Simulation summary

r²SCAN predicts that Mo2Ta5 (#12) has an absorption cross section per particle volume (C_abs/V) for a small sphere immersed in water, 400 to 700 nm of 13 μm²/μm³ and an absorption cross section per particle volume (C_abs/V) for a small sphere immersed in water, 700 to 1350 nm of 4.9 μm²/μm³. r²SCAN gives CuCoYSi2 (#119) an absorption cross section per particle volume (C_abs/V) for a small sphere immersed in water, 400 to 700 nm of 16 μm²/μm³ and an absorption cross section per particle volume (C_abs/V) for a small sphere immersed in water, 700 to 1350 nm of 6.7 μm²/μm³. r2SCAN+rVV10 gives AuGe3Te4 (#44) an absorption cross section per particle volume (C_abs/V) for a small sphere immersed in water, 400 to 700 nm of 7.9 μm²/μm³ and an absorption cross section per particle volume (C_abs/V) for a small sphere immersed in water, 700 to 1350 nm of 2.0 μm²/μm³. r²SCAN gives GaIr3Ca2 (#166) an absorption cross section per particle volume (C_abs/V) for a small sphere immersed in water, 400 to 700 nm of 17 μm²/μm³ and an absorption cross section per particle volume (C_abs/V) for a small sphere immersed in water, 700 to 1350 nm of 4.6 μm²/μm³. r²SCAN predicts that La12Ni6Ge (Im-3) has an absorption cross section per particle volume (C_abs/V) for a small sphere immersed in water, 400 to 700 nm of 18 μm²/μm³ and an absorption cross section per particle volume (C_abs/V) for a small sphere immersed in water, 700 to 1350 nm of 4.8 μm²/μm³. r²SCAN gives Cu3Ta3N (#227) an absorption cross section per particle volume (C_abs/V) for a small sphere immersed in water, 400 to 700 nm of 16 μm²/μm³ and an absorption cross section per particle volume (C_abs/V) for a small sphere immersed in water, 700 to 1350 nm of 5.4 μm²/μm³. r²SCAN predicts that SnAgRh2 (#225) has an absorption cross section per particle volume (C_abs/V) for a small sphere immersed in water, 400 to 700 nm of 19 μm²/μm³ and an absorption cross section per particle volume (C_abs/V) for a small sphere immersed in water, 700 to 1350 nm of 5.2 μm²/μm³. r²SCAN predicts that In2Pt2IrSc5 (#127) has an absorption cross section per particle volume (C_abs/V) for a small sphere immersed in water, 400 to 700 nm of 16 μm²/μm³ and an absorption cross section per particle volume (C_abs/V) for a small sphere immersed in water, 700 to 1350 nm of 4.9 μm²/μm³. r²SCAN predicts that ordered Mg0.5Zn0.5Ag3 (#187) has an absorption cross section per particle volume (C_abs/V) for a small sphere immersed in water, 400 to 700 nm of 21 μm²/μm³ and an absorption cross section per particle volume (C_abs/V) for a small sphere immersed in water, 700 to 1350 nm of 1.0 μm²/μm³. r²SCAN predicts that Cu3NiMg4 (#123) has an absorption cross section per particle volume (C_abs/V) for a small sphere immersed in water, 400 to 700 nm of 14 μm²/μm³ and an absorption cross section per particle volume (C_abs/V) for a small sphere immersed in water, 700 to 1350 nm of 3.9 μm²/μm³. r²SCAN predicts that SnPd4Ca2Si3 (#115) has an absorption cross section per particle volume (C_abs/V) for a small sphere immersed in water, 400 to 700 nm of 36 μm²/μm³ and an absorption cross section per particle volume (C_abs/V) for a small sphere immersed in water, 700 to 1350 nm of 4.2 μm²/μm³. r²SCAN predicts that Y5Au4Al (P4/mmm) has an absorption cross section per particle volume (C_abs/V) for a small sphere immersed in water, 400 to 700 nm of 24 μm²/μm³ and an absorption cross section per particle volume (C_abs/V) for a small sphere immersed in water, 700 to 1350 nm of 7.2 μm²/μm³. r²SCAN gives InTi2ZrN (#123) an absorption cross section per particle volume (C_abs/V) for a small sphere immersed in water, 400 to 700 nm of 13 μm²/μm³ and an absorption cross section per particle volume (C_abs/V) for a small sphere immersed in water, 700 to 1350 nm of 5.4 μm²/μm³. r2SCAN+rVV10 predicts that YLaSe2 (#166) has an absorption cross section per particle volume (C_abs/V) for a small sphere immersed in water, 400 to 700 nm of 45 μm²/μm³ and an absorption cross section per particle volume (C_abs/V) for a small sphere immersed in water, 700 to 1350 nm of 11 μm²/μm³. r²SCAN gives FeTiZr (#74) an absorption cross section per particle volume (C_abs/V) for a small sphere immersed in water, 400 to 700 nm of 14 μm²/μm³ and an absorption cross section per particle volume (C_abs/V) for a small sphere immersed in water, 700 to 1350 nm of 4.0 μm²/μm³. r²SCAN gives Ir6NbHf (#123) an absorption cross section per particle volume (C_abs/V) for a small sphere immersed in water, 400 to 700 nm of 6.7 μm²/μm³ and an absorption cross section per particle volume (C_abs/V) for a small sphere immersed in water, 700 to 1350 nm of 4.4 μm²/μm³. r²SCAN gives GaNi4Ti3 (#123) an absorption cross section per particle volume (C_abs/V) for a small sphere immersed in water, 400 to 700 nm of 10 μm²/μm³ and an absorption cross section per particle volume (C_abs/V) for a small sphere immersed in water, 700 to 1350 nm of 7.9 μm²/μm³. r²SCAN gives Rh5NiFe4 (#123) an absorption cross section per particle volume (C_abs/V) for a small sphere immersed in water, 400 to 700 nm of 9.4 μm²/μm³ and an absorption cross section per particle volume (C_abs/V) for a small sphere immersed in water, 700 to 1350 nm of 4.2 μm²/μm³. r²SCAN gives Cu5Zn6 (Immm) an absorption cross section per particle volume (C_abs/V) for a small sphere immersed in water, 400 to 700 nm of 25 μm²/μm³ and an absorption cross section per particle volume (C_abs/V) for a small sphere immersed in water, 700 to 1350 nm of 1.1 μm²/μm³. r²SCAN gives Sn5Ni6Ca3 (#71) an absorption cross section per particle volume (C_abs/V) for a small sphere immersed in water, 400 to 700 nm of 21 μm²/μm³ and an absorption cross section per particle volume (C_abs/V) for a small sphere immersed in water, 700 to 1350 nm of 7.0 μm²/μm³. r2SCAN+rVV10 predicts that CuBa2Sb3 (#69) has an absorption cross section per particle volume (C_abs/V) for a small sphere immersed in water, 400 to 700 nm of 16 μm²/μm³ and an absorption cross section per particle volume (C_abs/V) for a small sphere immersed in water, 700 to 1350 nm of 5.0 μm²/μm³. r²SCAN predicts that Zn3Pt2Ca2 (#12) has an absorption cross section per particle volume (C_abs/V) for a small sphere immersed in water, 400 to 700 nm of 28 μm²/μm³ and an absorption cross section per particle volume (C_abs/V) for a small sphere immersed in water, 700 to 1350 nm of 5.2 μm²/μm³. r²SCAN gives SnInSc6 (#123) an absorption cross section per particle volume (C_abs/V) for a small sphere immersed in water, 400 to 700 nm of 21 μm²/μm³ and an absorption cross section per particle volume (C_abs/V) for a small sphere immersed in water, 700 to 1350 nm of 7.1 μm²/μm³. r²SCAN gives Zn6Sc5Ca (#71) an absorption cross section per particle volume (C_abs/V) for a small sphere immersed in water, 400 to 700 nm of 18 μm²/μm³ and an absorption cross section per particle volume (C_abs/V) for a small sphere immersed in water, 700 to 1350 nm of 8.5 μm²/μm³. r²SCAN predicts that Al3Ga2Ca2Ba (#194) has an absorption cross section per particle volume (C_abs/V) for a small sphere immersed in water, 400 to 700 nm of 16 μm²/μm³ and an absorption cross section per particle volume (C_abs/V) for a small sphere immersed in water, 700 to 1350 nm of 5.2 μm²/μm³. r²SCAN gives PdCuGa4 (I4/mcm) an absorption cross section per particle volume (C_abs/V) for a small sphere immersed in water, 400 to 700 nm of 14 μm²/μm³ and an absorption cross section per particle volume (C_abs/V) for a small sphere immersed in water, 700 to 1350 nm of 2.5 μm²/μm³. r²SCAN predicts that Sc3Mg2Ir (Cmmm) has an absorption cross section per particle volume (C_abs/V) for a small sphere immersed in water, 400 to 700 nm of 21 μm²/μm³ and an absorption cross section per particle volume (C_abs/V) for a small sphere immersed in water, 700 to 1350 nm of 5.2 μm²/μm³. r²SCAN predicts that NiMoZr4 (#216) has an absorption cross section per particle volume (C_abs/V) for a small sphere immersed in water, 400 to 700 nm of 12 μm²/μm³ and an absorption cross section per particle volume (C_abs/V) for a small sphere immersed in water, 700 to 1350 nm of 4.4 μm²/μm³. r²SCAN gives Rh5Hf4Mg (#123) an absorption cross section per particle volume (C_abs/V) for a small sphere immersed in water, 400 to 700 nm of 19 μm²/μm³ and an absorption cross section per particle volume (C_abs/V) for a small sphere immersed in water, 700 to 1350 nm of 6.4 μm²/μm³. r²SCAN predicts that Pd12La2P7 (#147) has an absorption cross section per particle volume (C_abs/V) for a small sphere immersed in water, 400 to 700 nm of 20 μm²/μm³ and an absorption cross section per particle volume (C_abs/V) for a small sphere immersed in water, 700 to 1350 nm of 5.8 μm²/μm³. r²SCAN predicts that ZnGeAs2 (P-4m2) has an absorption cross section per particle volume (C_abs/V) for a small sphere immersed in water, 400 to 700 nm of 5.7 μm²/μm³ and an absorption cross section per particle volume (C_abs/V) for a small sphere immersed in water, 700 to 1350 nm of 3.0 μm²/μm³. r²SCAN predicts that Ca2InGe (Amm2) has an absorption cross section per particle volume (C_abs/V) for a small sphere immersed in water, 400 to 700 nm of 15 μm²/μm³ and an absorption cross section per particle volume (C_abs/V) for a small sphere immersed in water, 700 to 1350 nm of 5.4 μm²/μm³.